Computed values

Formula; Space group; Theory; Result; experiment
orthorhombic BiCa₂CrO₆; Cmc2₁; DFT-HSE06; "calculated minimum direct energy gap 2.47 eV; calculated SOC-corrected band gap 2.47 eV"; -
hexagonal AlF₃; P6/mmm; DFT-HSE06; calculated minimum direct energy gap 10.52 eV; AlF3 (R-3c): band gap = 11.0 eV (approximate value)
Bi7ScTi6O24; P1; DFT-HSE06; "calculated minimum direct energy gap 3.79 eV; calculated SOC-corrected band gap 3.18 eV; calculated minimum vertical band gap in the presence of SOC 3.39 eV"; -
monoclinic Cl₄KLiZn; P2₁/m; DFT-HSE06; "calculated minimum direct energy gap 5.95 eV; calculated SOC-corrected band gap 5.94 eV"; -